Simulation summary

Q: What does r²SCAN give for SrCoAl2 (space group Cmcm)?
A: The density is 3.98 g/cm³, the energy above competing phases is 162 meV/atom, the cohesive energy is 3.66 eV/atom and the states at Fermi level is 0.49 per eV per atom.

Task: estimate the r²SCAN result for hafnium lead boride (Hf₃PbB₅) (space group P-6m2, No. 187).
Answer: density 11.65 g/cm³

Task: estimate the r²SCAN result for amorphous Co71B16Nb13 (remark: a learned potential made the glass).
Answer: density 8.52 g/cm³

Task: estimate the r²SCAN result for the Sc-Ni-Cu compound ScNiCu (space group Cmcm, No. 63).
Answer: density 6.38 g/cm³, energy above competing phases 14 meV/atom, cohesive energy 4.54 eV/atom and states at Fermi level 0.67 per eV per atom

Task: estimate the r²SCAN result for the Co-Ni-Cu compound CoNi₈Cu₆ (space group P-3m1, No. 164).
Answer: density 9.26 g/cm³, energy above competing phases 16 meV/atom, cohesive energy 4.34 eV/atom and states at Fermi level 0.77 per eV per atom

Q: What does r²SCAN give for amorphous Cu₈Ti₇₀Zr₂₂ (remark: a learned potential made the glass)?
A: The density is 5.35 g/cm³.

Q: What does r2SCAN+U+rVV10 give for rubidium titanium chloride (Rb₃Ti₂Cl₉) (space group Cmc2₁, No. 36)?
A: The density is 2.96 g/cm³.

Task: estimate the r²SCAN result for zirconium molybdenum nitride (ZrMoN) (space group P4/nmm, No. 129).
Answer: density 8.27 g/cm³, energy above competing phases 27 meV/atom, cohesive energy 6.65 eV/atom and states at Fermi level 0.39 per eV per atom